Q: What does PET-OMAD-S (machine-learned potential) give for tetragonal Cs2Ba2AsSb (space group No. 99)?
A: The isotropic shear modulus μ (Hill approximation) is 3.71 GPa, the VRH Young's modulus is 10.20 GPa, the C11 is 23.83 GPa, the C12 is 3.43 GPa, the C13 is 10.90 GPa and the C33 is 23.92 GPa.

Q: What does r²SCAN+rVV10 give for Cu2ZnSiTe4 (110) (I-42m) on Ca3SnO (110) (Pm-3m)?
A: The W_sep is 1.26 J/m², the minimum interfacial distance is 2.50 Å and the interface dipole potential step ΔV is 2.80 eV.

Task: estimate the r2SCAN result for rhombohedral Ca3AgAl8 (space group No. 160).
Answer: plasma frequency ωp 5.04 eV, rms band velocity at the Fermi level 6.25 ×10⁵ m/s, ρλ 13.1 ×10⁻¹⁶ Ω m², smallest principal plasma frequency 4.43 eV, plasma frequency along the direction where it is highest 5.32 eV and ρ0λ along the best axis 11.9 ×10⁻¹⁶ Ω m²

Q: What does r²SCAN+U give for orthorhombic LiCoFeO4 (space group No. 74)?
A: The net spin moment is 0.00 μB per atom.

Q: What does r²SCAN+rVV10 and r²SCAN give for hexagonal KZnSb (space group No. 194)?
A: The dimensionless Fröhlich coupling strength for electrons is 0.291, the electron polaron binding energy is 5.6 meV, the electron polaron mass is 0.094 mₑ, the valence-band Fröhlich constant is 0.502 and the polaron binding energy Ep (holes) is 9.6 meV.

Task: estimate the r²SCAN+rVV10 result for KHg2O2I (space group P6222).
Answer: occupation n_5p per I atom 5.7 and occupied I 5p band center relative to the valence band maximum -0.97 eV

Task: estimate the MACE-MPA-0+D3(BJ) (machine-learned potential) result for monoclinic InScGe2O7 (space group No. 5).
Answer: frequency of the lowest Γ-point optical mode (negative values denote imaginary frequencies) 28.02 1/cm

Task: estimate the r²SCAN with HSE06 band edges result for P on S's site in 3R beta-CuSCN (space group R3m) (in equilibrium with the phases into which the crystal would decompose).
Answer: defect formation energy with EF halfway between the VBM and CBM 0.91 eV

Q: What does HSE06+SOC give for monoclinic BiTeSe (space group No. 12)?
A: The intrinsic carrier concentration ni at T = 300 K is 1e+18 cm^-3, the intrinsic carrier concentration ni at T = 600 K is 8.5e+18 cm^-3 and the intrinsic carrier concentration ni at T = 900 K is 3e+19 cm^-3.

Q: What does r2SCAN give for Ag3SbS4 (space group I-42m)?
A: The one-dimensional r.m.s. amplitude of vibration of silver atoms at 0 K is 0.061 Å, the one-dimensional r.m.s. amplitude of vibration of antimony atoms at 0 K is 0.040 Å and the one-dimensional r.m.s. amplitude of vibration of sulfur atoms at 0 K is 0.059 Å.

Q: What does PBEsol give for tetragonal CaPt2AlSn (space group No. 129) (-2% uniaxial deformation along [110])?
A: The volume is 19.8 Å³ per atom.

Q: What does r2SCAN give for trigonal Rb3GdV2O8 (space group No. 164)?
A: The energy above the convex hull is 0.0 meV/atom, the energy of cohesion is 5.51 eV per atom and the density is 4.30 g/cc.